Calculations on Ag3La4Rh (No. 25) with DFT (PBEsol) yield a unit-cell volume (Z = 1) of 210.2 Å³.
With r2SCAN meta-GGA, we obtain for Mn3ZnC (Pm-3m) a unit cell volume of 62.60 Å³ and a number of formula units Z of 1.
Calculations on Ba4O12SnTeZr2 (No. 146) with r2SCAN meta-GGA yield a cell volume V (hexagonal axes, Z = 3) of 898.2 Å³.
Calculations on Al2La2S (No. 166) with HSE06 hybrid DFT yield a cell volume V (hexagonal axes, Z = 3) of 381.7 Å³.